| Formula | Symmetry | System | Method | Remark | Result |
|---|---|---|---|---|---|
| In2 Sn1 Te2 | C2/m, monoclinic | - | r2SCAN+rVV10 | - | tin electric field gradient (Vzz) -10.4 ×10²¹ V/m² |
| Au1 Ba1 F1 S1 | Cmme, orthorhombic | - | DFT (r2SCAN) | - | elastic tensor component C44 12.5 GPa; elastic tensor component C55 37.4 GPa; elastic tensor component C66 24.1 GPa |
| Y3Ag3SnS8 | R-3m | electrons | r2SCAN with spin–orbit coupling | The undoped crystal's own electrons and holes change the coefficient by 10 μV/K or more up to 10¹⁹ per cm³ at 600 K and up to 10¹⁹ at 900 K, and the second set's often at heavier doping and lower temperature too. Those values hang on the gap, and on giving electrons and holes the same relaxation time. r2SCAN usually makes a gap too narrow. HSE06 gives these bands a gap of 1.05 eV | Seebeck coefficient at 300 K and a carrier concentration of 1e+18 cm⁻³ -433 μV K⁻¹; Seebeck coefficient at 300 K and a carrier concentration of 1e+19 cm⁻³ -243 μV K⁻¹; Seebeck coefficient at 300 K and a carrier concentration of 1e+20 cm⁻³ -100 μV K⁻¹; Seebeck coefficient at 300 K and a carrier concentration of 1e+21 cm⁻³ -15 μV K⁻¹ |
| Al1 Ca7 Mo8 O32 | P1, triclinic | - | DFT (r2SCAN) | - | highest magnetic moment on any atom 0.37 Bohr magnetons; saturation magnetization 0.00 T; FM stabilisation energy against the most favourable competing order -3 meV per magnetic atom |
| perovskite CaZrS3 | Pnma | interstitial Ca | hybrid DFT (HSE06) | further charges may be stable | (2+/+) thermodynamic transition level above the valence band edge 2.01 eV; (2+/+) thermodynamic transition level below the conduction band edge 0.01 eV; (+/0) thermodynamic transition level above the valence band edge 2.03 eV; (+/0) thermodynamic transition level below the conduction band edge 0.00 eV |
| O2 Se2 Sn1 Sr2 | C2/m, monoclinic | holes | r2SCAN with spin–orbit coupling | - | (S²σ/τ)_max at T = 300 K 17 ×10¹⁰ W/(m K² s); (S²σ/τ)_max at T = 600 K 39 ×10¹⁰ W/(m K² s); (S²σ/τ)_max at T = 900 K 52 ×10¹⁰ W/(m K² s) |
| Rh2 Sn5 | C2/c, monoclinic | - | DFT (r2SCAN) | - | V/N 22 Å³/atom |
| Fe1 Re7 | Fm-3m, cubic | - | DFT-PBEsol | - | elastic stiffness coefficient c44 229.1 GPa; max. atomic spin moment ms 1.059 Bohr magnetons; Poisson's ratio (Voigt–Reuss–Hill average) 0.288; longitudinal sound velocity vl (polycrystalline) 5.556 km/s; transverse wave speed cT in a polycrystalline solid 3.032 km/s; ΘD (elastic) 416.6 K |